DFT results

formula & space group & functional & remark & result \\
\hline
InNb$_3$O$_9$ & P2$_1$/m, no. 11 & r2SCAN+rVV10 & - & theoretical density 5.77 g/cm³; formation energy with respect to competing phases 62 meV per atom; cohesive energy 6.44 eV/atom \\
Er$_4$Mn$_3$Rh$_{13}$B$_4$ & Amm2, no. 38 & r²SCAN & - & theoretical density 10.26 g/cm³; formation energy with respect to competing phases 162 meV per atom; electronic DOS g(E$_F$) 0.67 per eV per atom \\
LiInSi$_2$N$_4$ & I$\bar{4}$2m, no. 121 & r²SCAN & - & theoretical density 4.55 g/cm³; cohesive energy 4.93 eV/atom \\
a-Ga$_{21}$Ge$_{34}$Se$_{45}$ (at.%) & - & r2SCAN+rVV10 & a learned potential made the glass & density (d) 4.940 g/cm³; E 46.396 GPa; mean coordination number ⟨r⟩ 3.317; average bond length 2.478 Å; per-atom formation energy -0.276 eV/atom \\
a-Ta$_2$O$_5$–TiO$_2$–Bi$_2$O$_3$ (37.9 mol% Ta$_2$O$_5$, 48.5 mol% TiO$_2$, 13.6 mol% Bi$_2$O$_3$) & - & r2SCAN+rVV10 & a learned potential made the glass & density (d) 7.009 g/cm³; E 91.7 GPa; mean coordination of the cations 5.77; average bond length 2.034 Å; per-atom formation energy -2.88 eV/atom \\
LaBiOS$_2$ & P4/nmm, no. 129 & r2SCAN+rVV10 & - & theoretical density 6.26 g/cm³; formation energy with respect to competing phases -5 meV per atom; cohesive energy 5.12 eV/atom \\
a-Ge$_{24}$As$_{31}$Te$_8$Se$_{37}$ (at.%) & - & r2SCAN+rVV10 & a learned potential made the glass & density (d) 4.657 g/cm³; E 22.045 GPa; mean coordination number ⟨r⟩ 2.787; average bond length 2.462 Å; per-atom formation energy -0.054 eV/atom \\
a-Si$_{0.72}$Al$_{0.28}$O$_{0.99}$N$_{0.58}$ & - & r2SCAN+rVV10 & a learned potential made the glass & density (d) 2.742 g/cm³; E 142.633 GPa; mean coordination of the cations 4.008; average bond length 1.714 Å; per-atom formation energy -2.226 eV/atom \\